Simulation summary

Within r²SCAN, alpha-dirubidium oxalate is found to have a distance to the next valence band of 0.00 eV.
tetragonal iridium monoboride (space group P4/nmm) was studied in r²SCAN (remark: metallic, and in good metals electrons carry most of the heat), where its electronic thermal conductivity by Wiedemann Franz at 300 K equals 48 W/(m K), its bulk over shear modulus equals 1.83, its longitudinal sound speed equals 5.59 km/s, its transverse sound speed equals 3.14 km/s, its mean sound speed equals 3.50 km/s, its Debye temperature equals 473 K and its minimum lattice thermal conductivity equals 1.4 W/(m K).